Computed values

## FeTiO3 (P-1)
UppASD on a fit to orders in HSE06 results
Néel temperature that the spin dynamics takes: 57 K